Calculated properties

According to r2SCAN meta-GGA, Y2Zn3Sn3 (Pmmm) has a bandwidth of hyperbolic dispersion of 0.00 eV and a mean interband ε″ (800–2500 nm) of 42.

At the r2SCAN meta-GGA level, orthorhombic HoAu₃ (#59) shows a bandwidth of hyperbolic dispersion of 0.00 eV and a mean interband ε″ (800–2500 nm) of 44.

At the r²SCAN+rVV10 level, tetragonal Ta₄SeS (#99) shows a bandwidth of hyperbolic dispersion of 0.00 eV and a mean interband ε″ (800–2500 nm) of 45.